{"formula": "V", "sg": "Im-3m", "case": "at 12 GPa", "xc": "DFT-r2SCAN", "electrons' mean free path at 300 K [nm]": 1.574}
{"formula": "rock-salt YS", "sg": "Fm-3m", "xc": "DFT-PBEsol", "electrons' mean free path at 300 K [nm]": 5.135}
{"formula": "alpha-zirconium", "sg": "P6_3/mmc, hexagonal", "case": "+2.4% uniaxial strain along [11-20], other dimensions held", "xc": "DFT-PBEsol", "electrons' mean free path at 300 K [nm]": 2.919}
{"formula": "AuCu3-type ScIn3", "xc": "DFT-PBEsol", "electrons' mean free path at 300 K [nm]": 8.545}